BEEF-vdW run on Lu2Pd6Sc3Y (Immm), uniaxial [001] strain of +1% finished: N(E) within ~0.4 eV of EF = 0.699 states/eV per atom